AgCuCl6 (R-3); LDA (remark: doubtful: it relaxed to a cell whose proportions differ from the given one's by over 8%); cell volume per atom 19.7 Å³/atom
Mo₃WO₁₂ (P1, #1); GGA-PBEsol; cell volume per atom 13.5 Å³/atom
Zn₇Fe₂O₁₀ (R3m, #160); r2SCAN+U; cell volume per atom 11.5 Å³/atom
HfZrGe₂ (Pmc2₁, #26); r²SCAN; cell volume per atom 18.5 Å³/atom
Ba4AgMo5O20 (P-1); r2SCAN+U; cell volume per atom 16.1 Å³/atom
MgHgZn₃S₃Te₂ (Cm, #8); r2SCANh; cell volume per atom 24.7 Å³/atom
Cu3AsSe4 (P-43m), -3% uniaxial strain along [001]; vdW-DF-C09; cell volume per atom 21.6 Å³/atom
NaBaAg₂Te₄ (I4mm, #107); r2SCAN+rVV10; cell volume per atom 29.0 Å³/atom
monoclinic Ba₂BiTaO₆, uniaxial [100] strain of +1%; PET-MAD-S 1.6 (machine-learned potential); cell volume per atom 15.8 Å³/atom
Zr₂Rh₃Au (P3̄m1, #164); r²SCAN; cell volume per atom 16.6 Å³/atom
Sr3Zn3BiAs2H3 (R3), at 7.5 GPa; r²SCAN; cell volume per atom 17.6 Å³/atom
Nb₂PtAu (I4/mmm, #139); GGA-PBEsol; cell volume per atom 16.4 Å³/atom